{"formula": "trigonal BaSrZn₂In₂ intermetallic", "sg": "P3̄m1, #164", "xc": "r2SCAN meta-GGA", "cell volume V [Å³]": 174.5, "number of formula units Z": 1}